Calculated properties

C2 Ca1 O6 Sr1 (space group Pmc21) | r²SCAN | me* along c 0.77 m₀ | me* along a 0.83 m₀ | b-axis electron effective mass 3.3 m₀
Bi2 Ca2 O2 S3 (space group C2/m) | HSE06 with spin–orbit coupling | intrinsic Seebeck coefficient along the direction of highest electrical conductivity at 900 K -503 uV/K | intrinsic S at T = 900 K along the principal axis with the second-largest σ 1001 uV/K | Seebeck coefficient α without doping (third most conductive axis, T = 900 K) 974 uV/K
Ag1 Cr1 I1 O6 (space group P-31c) | r²SCAN | g(EF) 0.25 per eV per atom
calcium indium phosphide Ca3InP3 (space group Pnma) | r²SCAN with spin–orbit coupling | magnitude of the valence-band spin splitting 0.00 meV | spin-splitting parameter α of the valence band 0.00 eV Å | spin splitting of the conduction band 0.00 meV | coefficient α of the linear-in-k spin splitting in the conduction band 0.00 eV Å
CsCuS6 (space group P-1) | HSEsol | heat of formation -0.4 eV/atom
paraelectric antimony sulfoiodide | r²SCAN+rVV10 | modulus of the sulfur nuclear quadrupole coupling e²Qq/h 11.6 MHz | highest-frequency S NQR line 6.56 MHz | electric field gradient Vzz at I -32.3 ×10²¹ V/m² | I-site field-gradient asymmetry parameter 0.51 | modulus of the iodine nuclear quadrupole coupling e²Qq/h 537 MHz | highest-frequency I NQR line 154 MHz
Pd-In-Sn compound Pd8In2Sn (space group C2/m) | r²SCAN | real permittivity ε′ at 633 nm -6.4 | imaginary permittivity ε″ at 633 nm 15
copper platinum oxide Cu3PtO6 (space group R3) | r²SCAN | computed band-gap energy 0.0 eV
yttrium nickel zinc germanide Y2Ni4ZnGe3 (space group P-4m2) | r²SCAN | ħω_p 4.28 eV | rms electron group velocity at EF 4.47 ×10⁵ m/s | ρλ 12.5 ×10⁻¹⁶ Ω m² | plasma frequency along the direction where it is lowest 3.35 eV | maximum Drude plasma frequency 4.67 eV | product of bulk resistivity and mean free path (ρ0λ) along the optimal axis 10.3 ×10⁻¹⁶ Ω m²
Be5 Cd3 S4 Se4 (space group P3m1), at p = 16 GPa | r²SCAN+D4 | electron effective mass m* 0.33 m₀
pseudocubic Si3P4 (space group P-43m) | r²SCAN shifted to the HSE06 gap | zero-frequency electronic refractive index 3.34 | ε_inf 11.1 | real part of the complex refractive index at 589 nm 3.68 | direct optical absorption onset E_onset at 1 μm⁻¹ 1.26 eV | computed absorption onset relative to the band gap 0.24 eV | direct optical absorption onset E_onset at 10 μm⁻¹ 2.70 eV
a-SiCN:H (16 at.% Si, 58 at.% C, 14 at.% N and 12 at.% H, mass density 2.920 g cm⁻³) | r²SCAN+rVV10 (remark: a learned potential made the glass; the glass is under strong stress; the alloy has partly unmixed) | harmonic specific heat at 500 K 1.15 kJ/(kg K) | harmonic specific heat at 600 K 1.29 kJ/(kg K)
C2H9N4O4Bi (space group Cc) | SevenNet-0+D3(BJ) (machine-learned potential) | lowest ω_opt(Γ) (< 0 if imaginary) 23.50 cm^-1
mercury cadmium selenide HgCd2Se3 (space group Cc), neutral Cd vacancy (VCd), Wyckoff 4a, (x, y, z) = (0.5, 0.08, 0.5), Cd-rich chemical potentials | r²SCAN+rVV10 | defect formation enthalpy ΔHf 3.1 eV
lanthanum cadmium aluminum sulfide La3CdAlS7 (space group P63) | r²SCAN | dimensionless Fröhlich coupling strength for electrons 2.21 | polaron binding energy E_pol (electron) 77 meV | effective mass of the electron polaron 1.7 m₀ | effective LO phonon energy ħω_LO 34 meV
Al1 Cr1 Ge1 Se5 (space group Cm) | r²SCAN+rVV10 | mean atomic volume 24 Å^3/atom
BaZn2AlGe (space group I4mm), (100) surface, 6.7 Å film | HSE | D(E) averaged from about 0.2 eV below to about 0.2 eV above EF 0.319 states/eV per atom
Cr-Pt compound Cr2Pt (space group Fd-3m) | AM05 | D(E) averaged from about 0.2 eV below to about 0.2 eV above EF 1.108 states/eV per atom
Hf-Ir-Cu-Sn compound HfIrCuSn (space group F-43m) | r²SCAN | Hf–Cu nearest-neighbor distance 2.79 Å | Ir–Sn nearest-neighbor distance 2.79 Å
AsSbOS2 (space group P4/nmm) | rVV10 (remark: without LO-TO splitting) | highest optical phonon frequency at Γ 447 cm^-1
Ti-Fe-Ru compound Ti6Fe5Ru (space group Immm) | r²SCAN | shear modulus G 116 GPa | Young's modulus 293 GPa | Poisson ratio 0.27 | mass per unit volume 7.11 g/cm³ | bulk modulus of elasticity 209 GPa | universal anisotropy index A^U 0.39
stibnite antimony sulfide, +1.5% shear, axes [001] and [010] | DFT-LDA | electron effective mass m* 0.40 m₀
Cu2 Ge1 S2 Te2 Zn1 (space group C2), ε_biax = +2.4% in the (001) plane | HSE | mean atomic volume 23 Å^3/atom
spinel germanium nitride, Cr-for-Ge substitution (CrGe), 8a site at (0.12, 0.12, 0.12) | r²SCAN with HSE06 band edges (remark: further charges may be stable) | (2+/0) level relative to the valence band maximum 1.22 eV | (2+/0) level's depth below the conduction band minimum 2.22 eV | (0/-) level relative to the valence band maximum 2.67 eV | (0/-) level's depth below the conduction band minimum 0.77 eV | (-/2-) level relative to the valence band maximum 3.42 eV | (-/2-) level's depth below the conduction band minimum 0.02 eV
Pt(001) on CaF2(111) (fluorite structure) | r²SCAN+rVV10 (remark: this method failed a lab check: a work of adhesion's change between two substrates) | W_sep 0.52 J m⁻² | W_adh (upper limit 2 × metal surface energy) 0.52 J m⁻² | contact angle 142 degrees
rubidium gold indium bromide Rb2AuInBr4 (space group P2/m) | GGA-PBEsol | shear sound speed (polycrystalline) 0.942 km s⁻¹ | Debye characteristic temperature from elastic data 94.14 K
cesium mercury sulfide Cs2HgS2 (space group Pbam) | r²SCAN+rVV10 | computed band-gap energy 2.6 eV
Mn6 Po4 Sn1 (space group I4/mmm) | r²SCAN+rVV10 | mass per unit volume 6.88 g/cm³ | atomization energy per atom 3.31 eV/atom
O6 Pt1 Si2 (space group P-3) | r²SCAN | mean atomic volume 14 Å^3/atom
Mn-Au-Al compound MnAuAl (space group P63/mmc) | r²SCAN | bare Drude plasma energy 3.76 eV | energy of the lowest plasmon mode 14.44 eV | solar absorptivity of the opaque material 42 % | T_vis of a 10 nm film 21 % | average interband dielectric loss factor ε″ over the 800–2500 nm band 35
zirconium titanium silver nitride Zr2TiAgN (space group P4/mmm) | r²SCAN (remark: metallic, and in good metals electrons carry most of the heat) | K/G 1.87 | speed of sound (longitudinal) 6.20 km s⁻¹ | sound velocity vT (shear mode) 3.46 km s⁻¹ | average sound velocity 3.85 km s⁻¹ | Debye temperature θD 450 K | κL,min 1.1 W/mK
Br6 Li2 Sb1 (space group Pnnm) | r²SCAN+rVV10 | number of electrons in occupied 5s states per Sb atom 1.7 | EF-referenced center of mass of the occupied Sb 5s partial DOS -8.95 eV | number of electrons in occupied 5p states per Sb atom 2.2 | number of electrons in occupied 4p states per Br atom 5.4 | EF-referenced center of mass of the occupied Br 4p partial DOS -2.35 eV